Simulation summary

| Crystal | Symmetry | Case | Theory | Result |
|---|---|---|---|---|
| CsAu (cesium auride) | Pm-3m, No. 221 | pressure: 1.5 GPa | PBEsol on HSE06 bands with spin–orbit coupling | hole mobility at 300 K (mean over directions) 876.1 cm²/(V s) |
| macedonite (lead titanate) | - | -2% equibiaxial strain in (001) | PBEsol on HSE06 bands with spin–orbit coupling | hole mobility at 300 K (mean over directions) 65.80 cm²/(V s); hole mobility at 300 K (in the strained plane, on average) 81.41 cm²/(V s); hole mobility at 300 K (normal to the strained plane) 34.57 cm²/(V s) |
| BAs (boron arsenide) | P-6m2, No. 187 | - | PBEsol on HSE06 bands with spin–orbit coupling | hole mobility at 300 K (mean over directions) 527.1 cm²/(V s); hole mobility at 300 K (in the basal plane) 742.4 cm²/(V s); hole mobility at 300 K (along c) 96.44 cm²/(V s) |